Calculated properties

- HP3-silicon(IV) sulfide, substitutional nitrogen on the sulfur site: r2SCAN with HSE06 band edges no. of unpaired e⁻ (charge 0) 1, no. of unpaired e⁻ (charge -1) 0.00
- rhombohedral Cs₃NpPu₃Te₈ (R3̄m): r2SCAN+rVV10 Cs 5p electron count per atom (filled states) 6.0, centroid of the occupied Cs 5p PDOS (E_VBM = 0) -8.93 eV, Np 6d electron count per atom (filled states) 2.3, Np 5f electron count per atom (filled states) 4.0, centroid of the occupied Np 5f PDOS (E_VBM = 0) -1.31 eV, Pu 6d electron count per atom (filled states) 2.1
- triclinic Cr₂VNb₂N₅ (P1̄), C2/m ordered phase: r²SCAN magnetic moment 0.64 Bohr magnetons per atom
- Cs2IrOCl5 (Cmcm), gap: HSE06, wavelength: 589, thickness: 500: r2SCAN with independent particles and HSE06's gap, where absorption reaches 1 per μm absorption onset (α = 1 μm⁻¹) 2.97 eV
- rhombohedral Cs₂MgC₂O₆ (R3̄m): MACE-MPA-0 (machine-learned potential) lowest optical-branch frequency at the BZ center (negative for an imaginary mode) 46.17 1/cm
- rhombohedral Sc₂Rh₃Ge (R3̄m): r2SCAN+SOC average DOS within approximately ±0.2 eV of the Fermi level 0.605 states/eV per atom
- tetragonal Cu₂BeO₃ (P4̄m2): r2SCAN+U shear modulus of elasticity 42 GPa, Young's modulus (Y) 117 GPa
- monoclinic Sr₃PtPd₈ (C2/m), neutral native strontium interstitial, 36-atom supercell, referenced to the pure elements: vdW-DF2 (remark: doubtful: it includes the strain energy of another functional's geometry) formation energy E_f 3.50 eV
- trigonal sodium tetrafluoroscandate (NaScF₄) (P3₁): r2SCAN shifted to the HSE06 gap ordinary index no at 589 nm (E ⊥ c) 1.48, c-axis refractive index at 589 nm 1.46 [experimental value: NaScF4 (hexagonal): refractive index 1.431 (at 589 nm, in the basal plane)]
- CaRh3SnSi (P-6m2): r²SCAN absorptive part of the interband relative permittivity at 3 eV 7.2, absorptive part of the interband relative permittivity at 5 eV 6.2
- Eu2Nb2O7 (C2/m): r²SCAN average electron effective mass 2.20 m0
- MnOs3 (P63/mmc): r2SCAN+DMFT at 600 K with a fixed double counting, paramagnetic DMFT gap in the paramagnetic phase 0.0 eV, correlation-induced mass enhancement calculated with DMFT 1.20, DMFT Sommerfeld coefficient Cel/T per formula unit 8.9 mJ/(mol K²), largest single-axis instantaneous local moment from dynamical mean-field theory 2.02 μB, largest screened local moment along one axis from paramagnetic DMFT 0.30 μB
- monoclinic GaSnBrCl₄ (C2/m): r2SCAN+rVV10 shifted to the HSE06 gap refractive index n along [010] at λ = 589 nm 1.91, n(589 nm) at 28° from c 1.91, principal refractive index at 589 nm (52° from a) 1.96
- monoclinic TiV₄Mn (C2/m): r2SCAN with spin–orbit coupling Ti orbital moment for magnetization along the b axis -0.005 μB
- Cd2Sb2O7 (Fd-3m), (110) surface, against: water: HSE06, as a correction to r2SCAN surface ionization energy (HSE06) 7.73 eV, surface electron affinity χ calculated with HSE06 5.51 eV
- In3Ga8CmF36 (P321): r²SCAN bulk modulus 30 GPa
- Sc2Pt on AlAs(110): r²SCAN interface energy -0.11 J/m^2
- pyrite-type MgSe₂ (Pa3̄), substitutional antimony on the selenium site, in the growth regime where the defect forms most readily: r2SCAN with HSE06 band edges energy of defect formation with the Fermi level at the gap centre 2.55 eV
- Ba3WO6 (R-3): r²SCAN calculated Eg^dir 3.45 eV, calculated E_gap with SO coupling 3.40 eV
- Hg3ZnSe4 (I-42m): r2SCAN+rVV10 optical reflectivity R at 450 nm 33 %, optical reflectivity R at 550 nm 33 %, optical reflectivity R at 633 nm 30 %, optical reflectivity R at 650 nm 29 %
- monoclinic Ca₂Ir₂Si₂C (C2/m): r²SCAN shear modulus of elasticity 64.2 GPa, Young's modulus (Y) 162 GPa, Poisson's ratio 0.26, calculated density 7.34 g/cc, bulk modulus 111 GPa, universal anisotropy 0.25
- tetragonal LaPt₂Si₂ (P4/nmm): r²SCAN bulk modulus 152 GPa
- hexagonal Zr₃NiRh₂Ga₃ (P6̄2m): r²SCAN Zr 4d electron count per atom (filled states) 2.9, centroid of the occupied Zr 4d PDOS (EF = 0) -2.52 eV, Ni 3d electron count per atom (filled states) 8.8, centroid of the occupied Ni 3d PDOS (EF = 0) -2.08 eV, Rh 4d electron count per atom (filled states) 8.3, centroid of the occupied Rh 4d PDOS (EF = 0) -3.07 eV
- monoclinic PtTe₅ (C2/m): r2SCAN+rVV10 CIE L* 90, color coordinate a* -2, b* (CIELAB color) 8, CIELAB chroma C* 8
- tetragonal ordered FrNaTe₀.₇₅Se₀.₂₅ (I4mm): GGA-PBEsol average electron effective mass 0.18 m0
- rhombohedral CaReO₃ (R3̄c): r²SCAN maximum on-site magnetic moment 1.20 μB, magnetization 0.00 T, energetic preference for ferromagnetism over the lowest-lying alternative ordering -418 meV per magnetic atom
- hexagonal ordered W₀.₅Mo₀.₅S₂ (P6̄m2): rev-vdW-DF2 stiffness matrix element C33 52.72 GPa, stiffness matrix element C44 17.23 GPa, Poisson's ratio (Hill) 0.211
- KSmGeSe4 (P21): r2SCAN+rVV10 and r2SCAN Fröhlich polaron coupling constant for holes 2.18, polaronic binding energy of a hole 47 meV, hole polaron effective mass 1.3 m0, averaged LO-phonon energy ELO 21 meV
- cubic K₂BiPaO₆ (Fm3̄m): r²SCAN convex hull distance ΔE_hull 0.0 meV/atom, cohesive energy per atom 5.10 eV atom⁻¹, calculated density 6.59 g/cc, formation energy with SOC -2.320 eV atom⁻¹
- tetragonal Mg₂RhBi₂ (I4₁/amd): r2SCAN+rVV10 absorptive part of the interband relative permittivity at 3 eV 10, absorptive part of the interband relative permittivity at 5 eV 7.3
- tetragonal Mg₂RhHg₂ (I4/mmm): r²SCAN absorptive part of the interband relative permittivity at 0.5 eV 32, absorptive part of the interband relative permittivity at 0.75 eV 34, absorptive part of the interband relative permittivity at 1 eV 44, absorptive part of the interband relative permittivity at 1.25 eV 38, absorptive part of the interband relative permittivity at 1.5 eV 29, absorptive part of the interband relative permittivity at 2 eV 18
- rhombohedral B₂PBi (R3m): GGA-PBEsol average DOS within approximately ±0.2 eV of the Fermi level 0.058 states/eV per atom, Voigt–Reuss–Hill shear modulus 84.24 GPa, VRH Young's modulus 202.6 GPa, stiffness matrix element C11 231.4 GPa, stiffness matrix element C12 55.19 GPa, stiffness matrix element C13 44.58 GPa